Calculated properties

We ran a learned potential, harmonic, on a structure that the potential relaxed and DFT didn't on monoclinic NaNbV2O8 (C2/m, no. 12) and found that its ratio of the lowest phonon gap's upper edge to its lower (1 if there is no gap) by a learned potential is 1.22, its zero-point energy by a learned potential is 70.4 meV per atom and its vibrational entropy at 298 K by a learned potential is 254 J/(mol K).